[r2SCAN+rVV10] Cs4BaU3S12 [Im-3m]: cohesive energy (E_coh) = 4.57 eV/atom, theoretical density = 4.85 g/cc, formation energy per atom including spin-orbit coupling = -1.571 eV/atom
[r2SCAN meta-GGA] Na3LiNp2S6 [C2/m]: maximum spin moment within an atomic sphere = 2.93 μ_B
[r2SCAN meta-GGA] ordered BaGa1.5Al2.5 [Ibam, No. 72]: Ba-5d N(E_F) per eV per Ba atom = 0.21, Ga-4s N(E_F) per eV per Ga atom = 0.031, Ga-4p N(E_F) per eV per Ga atom = 0.18, Al-3p N(E_F) per eV per Al atom = 0.18
[r2SCAN+rVV10 with HSE06 band edges] CuYCaTeSe2 [Cmcm, No. 63], calcium vacancy, in the growth that favours it most: charge-state 0 formation energy (E_F at the VB maximum) = 1.55 eV, charge-state -1 formation energy (E_F at the VB maximum) = 1.59 eV, charge-state -2 formation energy (E_F at the VB maximum) = 1.72 eV
[HSE06+D3] NbS2F2 [P-1, No. 2]: volume per atom = 16.9 Å3/atom
[r2SCAN meta-GGA] TaPd2Ni [I4/mmm]: theoretical density = 13.18 g/cc, mean nearest-neighbour (NN) spacing = 2.687 Å, lattice parameter along the a axis = 3.800 Å, cell parameter along the c axis = 7.896 Å, average distance from Pd to its 12 nearest neighbors = 2.722 Å
[r2SCAN meta-GGA] Sc6MnZn5 [Immm]: elastic constant C11 = 145 GPa, elastic constant C12 = 65.1 GPa, elastic constant C13 = 20.4 GPa, elastic constant C22 = 111 GPa, elastic constant C23 = 58.3 GPa, elastic constant C33 = 153 GPa
[r2SCAN+rVV10] Ni2HfAs2(11-20) slab [P-3m1, No. 164], 3.9 Å film: surface formation energy = 1.40 J/m2
[r2SCAN meta-GGA] C54 TiGe2 [Fddd, No. 70]: maximum phonon frequency = 313 cm-1, average phonon frequency = 186 cm-1, Debye temperature from the mean lattice vibrational frequency = 356 K, widest gap in the phonon density of states = 0 cm-1, ZPE = 34.5 meV/atom, constant-volume specific heat (Cv, 298 K) = 0.360 J/(g K)
[r2SCAN+rVV10] C10H10CdCl2N2 [P21/c, No. 14]: elastic constant C46 = 1.9 GPa
[r2SCAN meta-GGA] AlScTeO6 [P-31c, No. 163]: phonon free energy at 50 K = 81 meV/atom, phonon free energy at 100 K = 80 meV/atom, phonon free energy at 200 K = 75 meV/atom, phonon free energy at 298 K = 64 meV/atom, phonon free energy at 600 K = -4 meV/atom, phonon free energy at 1000 K = -148 meV/atom
[HSE06 hybrid DFT] P-MoCu2S4, sulfur-site nitrogen: acceptor level (-/0) above E_v = 0.67 eV, acceptor level (-/0) below E_c = 1.15 eV
[HSE06+SOC] InI [Cmcm, No. 63], mobile electrons: thermoelectric power (TEP) at 300 K with doping of 1e+18 per cubic centimetre = -368 μV K⁻¹, thermoelectric power (TEP) at 300 K with doping of 1e+19 per cubic centimetre = -182 μV K⁻¹, thermoelectric power (TEP) at 300 K with doping of 1e+20 per cubic centimetre = -55 μV K⁻¹
[r2SCAN+rVV10] InAgS2 [P3m1, No. 156]: real part of the relative permittivity at 633 nm = 6.9, imaginary part of the relative permittivity at 633 nm = 1.5
[r2SCAN meta-GGA] Pb2SrBaO6 [Pmc21, No. 26]: calculated E_gap = 0.79 eV
[r2SCAN+SOC] CuZn2AlS4 [I-42m], electrons: (PF/τ)_max (300 K) = 1.9 ×10¹⁰ W/(m K² s), (PF/τ)_max (600 K) = 7.1 ×10¹⁰ W/(m K² s), (PF/τ)_max (900 K) = 20 ×10¹⁰ W/(m K² s)
[HSE06 hybrid DFT] monoclinic HfO2 [P21/c], C on O's site next to S on O's site (remark: the host may rearrange around C_O–S_O(+8); C_O–S_O(+8) may not be converged; the host may rearrange around C_O(+6); C_O(+6) may not be converged; S_O(+8) may not be converged; a level of C_O–S_O may be missing): complex binding energy for Fermi level at the host's own trapped hole's level (positive if bound) = -6.20 eV
[r2SCAN+SOC] Pt6VY [P4/mmm, No. 123]: magnetic anisotropy energy density = 2.83 MJ/m³, magnetocrystalline anisotropy (MCA) = 2.3 meV per magnetic atom
[r2SCAN+rVV10 and r2SCAN] 4H-GaSe: maximum thickness-shear-mode (TSM) coupling coefficient k² = 0.0 %, maximum effective transverse piezoelectric coefficient e_31,f = 0.01 C m⁻², largest piezoelectric energy harvesting (PEH) figure of merit = 0 GPa
[r2SCAN meta-GGA] BaYF5 [P4/mmm], -2.25% biaxial strain in the (001) plane, other dimensions held: mean nearest-neighbour (NN) spacing = 2.377 Å, min. F–1NN distance = 2.261 Å, longest F–X distance (X = first-shell neighbor) = 2.798 Å
[PBEsol+SOC] GaLu2 [I4/mmm, No. 139]: N(E) within ~0.2 eV of E_F = 0.723 states/eV per atom, average band velocity magnitude at E_F = 3.340 10⁵ m/s
[r2SCAN+U] K3Zn2NiF9 [P-3m1]: θ_CW = -11 K
[r2SCAN meta-GGA] FeCo2 [I4/mmm]: mean Bader atomic volume of iron = 10.8 Å^3, mean Bader atomic volume of cobalt = 11.5 Å^3
[r2SCAN+SOC] VMnCuO4 [Cmcm, No. 63]: magnetocrystalline anisotropy (MCA) = 0.031 meV per magnetic atom
[r2SCAN+U] Cu3Fe4CmO12 [Im-3, No. 204]: energy above the hull (EAH) = 30 meV/atom, theoretical density = 6.99 g/cc, M_tot = 0.00 μB per formula unit, formation energy per atom including spin-orbit coupling = -1.534 eV/atom
[r2SCAN meta-GGA] Ga2Pt2ZrSr [P-3m1, No. 164]: free-carrier plasma energy without interband screening = 4.12 eV, smallest eigenvalue of the unscreened plasma frequency tensor = 3.04 eV, lowest plasmon frequency = 13.11 eV, solar absorptance α_s (opaque) = 48 %, daylight transmittance of a 10 nm film = 33 %, spectral width of the hyperbolic regime = 0.01 eV
[r2SCAN meta-GGA] VMnIr6 [P-6m2] (remark: metallic, and in good metals electrons carry most of the heat): B/G = 1.93, longitudinal speed of sound = 5.31 km/s, v_t = 2.94 km/s, Debye sound velocity v_D = 3.28 km/s, T_D = 407 K, amorphous limit of the lattice thermal conductivity = 1.1 W/(m·K)
[PBEsol+DMFT] Ni8IrCoNb2 [P-4m2, No. 115], -1.6% uniaxial strain along [100]: largest local d moment surviving at long times in the paramagnet = 1.288 μ_B, largest instantaneous d-shell moment m_inst = 1.742 μ_B, quasiparticle mass enhancement factor m*/m_b = 2.553
[r2SCAN+U] V4OF11 [P1, No. 1]: 3d orbital population per V atom (occupied states) = 2.9, occupied V 3d band center relative to the valence band maximum = -2.98 eV, 2p orbital population per O atom (occupied states) = 4.6, occupied O 2p band center relative to the valence band maximum = -4.03 eV, 2p orbital population per F atom (occupied states) = 5.6, occupied F 2p band center relative to the valence band maximum = -5.17 eV
[r2SCAN+U] VKCs2F6 [R-3m, No. 166]: energy above the hull (EAH) = 0.0 meV/atom, theoretical density = 4.22 g/cc; vs experimental value: VKCs2F6 (elpasolite, Fm-3m): density = 4.2 g/cm³ (powder)
[HSE06 hybrid DFT] BiGa2CrO6 [C2/c]: magnitude of the largest Cr magnetic moment within atomic spheres = 2.47 μ_B
[DFT (PBEsol)] Mo5WTa6 [C2/m, No. 12], molybdenum-site hafnium (site 3 of 3), 1 in 10: N(E) within ~0.4 eV of E_F = 0.799 states/eV per atom